DFT results

When monoclinic CrS is calculated with MS2 (remark: in its own antiferromagnetic order), the net magnetization is 0.00 μ_B/atom. When ULi₂SeS₂ (space group C2/m, No. 12) is calculated with DFT (r2SCAN), the net magnetization is 0.33 μ_B/atom. We ran DFT (r2SCAN) on SnMg₂La₅ (space group I4/mmm, No. 139) and found that its net magnetization is 0.00 μ_B/atom. When Li₃NiCO₇P (space group P2₁/m, No. 11) is calculated with r²SCAN+U, the net magnetization is 0.00 μ_B/atom.